First-principles data

formula & symmetry & method & remark & result & experimental value \\
\hline
Al2K2As2O7 & P-3m1 & HSE06 hybrid DFT & - & theoretical smallest direct band-gap energy Eg,dir 5.73 eV; theoretical band gap with SOC 5.66 eV & - \\
BaPdCl5 & Immm & HSE06 hybrid DFT & - & theoretical smallest direct band-gap energy Eg,dir 1.12 eV & - \\
cesium actinium titanium oxide (Cs2Ac2Ti3O10) & I4/mmm & HSE06 hybrid DFT & - & theoretical smallest direct band-gap energy Eg,dir 3.52 eV; theoretical band gap with SOC 3.40 eV; theoretical min. direct gap (incl. SOC) 3.40 eV & - \\
strontium copper oxide (SrCu6O4) & Pban & r2SCANh & - & theoretical smallest direct band-gap energy Eg,dir 1.90 eV; crystallographic density Dx 5.38 g/cm^3; energy above the lowest-energy combination of other phases 53 meV atom⁻¹ & - \\
NiNaPS4 & I4/mcm & HSE06 hybrid DFT & - & theoretical smallest direct band-gap energy Eg,dir 2.91 eV; theoretical band gap with SOC 2.61 eV & - \\
lanthanum fluoride (LaF3) & P6_3/mmc & r2SCAN meta-GGA & - & theoretical smallest direct band-gap energy Eg,dir 6.84 eV & LaF3 (P-3c1): band gap 10.0 eV (approximate) \\
Na2LiAs & P63/mmc & HSE06 hybrid DFT & - & theoretical smallest direct band-gap energy Eg,dir 1.14 eV; theoretical band gap with SOC 1.07 eV & - \\
C17H13NO4 & P2_1 & r2SCAN+rVV10 & - & theoretical smallest direct band-gap energy Eg,dir 2.93 eV & - \\
SmAsTe & Pnma & HSE06 hybrid DFT & 4f levels left out & theoretical smallest direct band-gap energy Eg,dir 0.52 eV; theoretical band gap with SOC 0.44 eV; theoretical min. direct gap (incl. SOC) 0.48 eV & - \\
cesium thallium tungsten oxide (CsTlW2O8) & P-3m1 & HSE06 hybrid DFT & - & theoretical smallest direct band-gap energy Eg,dir 4.89 eV; theoretical band gap with SOC 4.90 eV; theoretical min. direct gap (incl. SOC) 4.90 eV & - \\
MoMn2CaRa4O12 & R3m & HSE06 hybrid DFT & - & theoretical smallest direct band-gap energy Eg,dir 3.36 eV; theoretical band gap with SOC 3.31 eV & - \\
cesium thallium lead bromide (CsTlPbBr6) & P312 & HSE06 hybrid DFT & - & theoretical smallest direct band-gap energy Eg,dir 2.49 eV; theoretical band gap with SOC 2.14 eV; theoretical min. direct gap (incl. SOC) 2.41 eV & - \\
C11H19Cl2NO3RuS2 & P-1 & HSE06 hybrid DFT & - & theoretical smallest direct band-gap energy Eg,dir 2.24 eV; theoretical band gap with SOC 2.17 eV & - \\
C13H12O2S2 & P-1 & HSE06 hybrid DFT & - & theoretical smallest direct band-gap energy Eg,dir 4.39 eV; theoretical band gap with SOC 4.34 eV & - \\
magnesium manganese iodide (MgMnI4) & R-3m & r2SCAN+U+rVV10 & - & theoretical smallest direct band-gap energy Eg,dir 3.47 eV; theoretical band gap with SOC 2.52 eV & - \\
silver vanadium oxide (AgV3O8) & C2/m & r2SCAN meta-GGA & - & theoretical smallest direct band-gap energy Eg,dir 0.47 eV & - \\